First-principles data

compound & space group & theory & remark & total spin moment [μB per formula unit] \\
\hline
Hf$_3$N$_4$Sc & Cmmm & r2SCAN & - & 0.00 \\
Cl$_5$Nb & I4/m & r2SCAN+rVV10 & - & 0.00 \\
CsF$_6$InPd & F$\bar{4}$3m & r2SCAN & - & 0.00 \\
hexagonal BaHO$_2$Ti & - & r2SCAN & - & 0.00 \\
La4Si2PO8Cl & Pnma & r2SCAN+rVV10 & - & 0.00 \\
Ce$_2$O$_5$Sr$_2$ & Cmcm & r2SCANh & the magnetic order is undecided & 2.00 \\
La$_3$MoO$_6$ & R$\bar{3}$ & r2SCAN+U & - & 0.00 \\
BBaF$_5$ & P2$_1$/m & r2SCAN & - & 0.00 \\
MgPt8 & I4/mmm & r2SCAN & - & 0.00 \\
wolframite-type GaO$_4$Ta & - & HSE06 & - & 0.00 \\
Hf$_3$P$_2$ & Pnma & r2SCAN & - & 0.00 \\
Mg3MoN4 & Pmn21 & r2SCAN & - & 0.00 \\
Rb2VCl3F & Immm & PBEsol+U & not the ground state & 3.00 \\
B$_2$O$_5$Si & P$\bar{6}$ & r2SCAN & - & 0.00 \\
GdOSn & P4/nmm & r2SCAN & - & 0.00 \\
I$_2$Pb & I4$_1$/amd & r2SCAN+rVV10 & - & 0.00 \\
MnNi$_2$PdPt$_2$ & P2/m & r2SCAN & - & 0.00 \\
L12-ordered CoPt$_3$ & - & LDA & - & 2.52 \\
Co$_4$MnRu & Amm2 & PBEsol & doubtful; another spin order may be lower & 0.99 \\
CaLiNSn & I4mm & r2SCAN+rVV10 & - & 0.00 \\
CoCuH$_4$O$_4$ & P$\bar{1}$ & rVV10 & another spin order may be lower & 4.0 \\
Hf3Bi & I4/mmm & r2SCAN & - & 0.51 \\
Cu5FeO8 & F-43m & HSEsol & - & 3.00 \\
Ca2MoFeSi2 & P-4m2 & PBEsol & another spin order may be lower & 2.25 \\
Cd2Zn2TeS3 & C2 & r2SCAN+rVV10 & - & 0.00 \\
KPb4Se5 & I4/m & r2SCAN & - & 0.00 \\
FeSi$_3$Y & I4mm & r2SCAN & - & 0.00 \\
FeMgSb & P4/nmm & r2SCAN & - & 0.00 \\
MoO$_8$SiTa$_2$ & P$\bar{4}$m2 & PBEsol & another spin order may be lower & 2.27 \\
Cs$_3$N$_2$Pr & Ibam & r2SCAN & 4f moments left out & 0.00 \\
half-Heusler BiNiPr & - & r2SCAN+rVV10 & 4f moments left out & 0.00 \\
B$_2$Co$_3$Fe$_3$Te & P4$_2$/mcm & r2SCAN & - & 11.93 \\